Simulation summary

MACE-MPA-0+D3(BJ) (machine-learned potential) gives Al2PbBr6 (#146) a unit cell volume (hexagonal axes, Z = 3) of 933.3 Å³.
HSE06 predicts that RbMgAlP2 (P2/m) has a unit cell volume of 245.0 Å³ and a number of formula units Z of 2.
EAM (force field) predicts that FePtPdNi (#160) has a conventional cell volume (hexagonal axes, 12 atoms) of 156.9 Å³.
r²SCAN predicts that NaLi2As (Fm-3m) has a unit-cell volume of 261.3 Å³ and a number of atoms in the cell of 16.
mBEEF gives MgCd2Zn3Te6 (#156) a conventional cell volume of 381.5 Å³ and a number of atoms in the cell of 12.
PET-MAD-S 1.6 (machine-learned potential) gives ordered BaScAuTe0.5Se2.5 (#6) a unit cell volume of 326.4 Å³ and a number of atoms in the cell of 12.
LDA gives MgZn4Te4S (I-4) a volume of the unit cell (20 atoms) of 526.1 Å³.
TM predicts that ScTiN2 (#123) has a conventional cell volume (Z = 1) of 41.59 Å³ and a volume per atom of 10.40 Å³.
r²SCAN gives Pb4FeRuTa2O12 (#139) a volume of the conventional unit cell (Z = 2) of 515.6 Å³ and a volume per atom of 12.89 Å³.
r2SCAN+rVV10 gives SrLaAgSe3 (#63) a conventional cell volume of 653.0 Å³ and a number of formula units Z of 4.
LDA gives Hg3MgS2Se2 (Cmm2) a unit cell volume of 413.2 Å³ and a number of formula units Z of 2.
GGA-PBEsol gives Mn2Au4Ni3 (#12) a volume of the conventional unit cell (18 atoms) of 251.6 Å³.